Calculated properties

Calculations on CsInMo2O8 (cesium indium molybdenum oxide) (P-3m1, No. 164) with DFT-r2SCAN (remark: has imaginary modes) yield a phonon ω_min (imaginary modes negative) of -34 cm^-1 and an ω_max of 989 cm^-1.